Calculations on Mo$_{3}$Si$_{4}$O$_{8}$S$_{6}$ (space group P$\bar{6}$2m) with r2SCAN+rVV10 yield a unit cell volume of 333.9 Å³, a number of atoms in the cell of 21 and a volume per atom of 15.90 Å³.
Calculations on Sr2Pt11Au6 (space group R-3m) with DFT-r2SCAN yield a unit cell volume (hexagonal axes) of 1051 Å³, a number of formula units Z of 3 and a volume per atom of 18.44 Å³.
With r2SCANh, we obtain for triclinic Sr16Ca7HfGeW7O48 (space group No. 1) a unit cell volume of 1106 Å³ and a number of atoms in the cell of 80.
Calculations on NiCoCr$_{2}$As$_{4}$ (space group Pmna) with DFT-PBE yield a unit cell volume (Z = 2) of 240.3 Å³.
With HSEsol, we obtain for Ir$_{7}$Zr (space group Fm$\bar{3}$m) a unit cell volume of 460.5 Å³ and a number of atoms in the cell of 32.
Calculations on Mo$_{2}$AlTlO$_{8}$ (space group P$\bar{3}$m1) with DFT-r2SCAN yield a unit cell volume (Z = 1) of 197.5 Å³.
Calculations on AlScAg$_{2}$O$_{4}$ (space group P$\bar{6}$m2) with DFT-PBE yield a unit cell volume (16 atoms) of 204.3 Å³.
Calculations on MoP$_{2}$ (space group C2/m) with PET-OMAD-S (machine-learned potential) yield a unit cell volume (Z = 4) of 171.8 Å³.
Calculations on Li2BC (space group R3m) with DFT-PBE yield a unit cell volume (hexagonal axes, Z = 3) of 119.9 Å³ and a volume per atom of 9.990 Å³.
With DFT-PBEsol, we obtain for Au$_{2}$PtSc (space group P4/mmm) a unit cell volume (4 atoms) of 67.28 Å³.
With MS0, we obtain for NiTa$_{2}$ (space group I4/mmm) a unit cell volume of 90.34 Å³, a number of formula units Z of 2 and a volume per atom of 15.06 Å³.
Calculations on KGeIO$_{6}$ (space group P312) with DFT-r2SCAN yield a unit cell volume of 132.4 Å³, a number of atoms in the cell of 9 and a volume per atom of 14.71 Å³.
Calculations on MnLiS$_{2}$ (space group C2/m) with DFT-r2SCAN (remark: not the ground state) yield a unit cell volume of 129.1 Å³ and a number of atoms in the cell of 8.
With MACE-MPA-0 (machine-learned potential), we obtain for Pt$_{3}$Co$_{5}$SiGe$_{3}$ (space group P3m1) a unit cell volume (Z = 1) of 159.1 Å³.
With DFT-r2SCAN, we obtain for ZrCuSiAs-type ZnLaAsO a unit cell volume of 152.3 Å³, a number of formula units Z of 2 and a volume per atom of 19.04 Å³.
Calculations on Sr$_{3}$As$_{2}$ (space group R$\bar{3}$c) with PET-OMat-S (machine-learned potential) yield a unit cell volume (hexagonal axes, 30 atoms) of 1132 Å³ and a volume per atom of 37.72 Å³.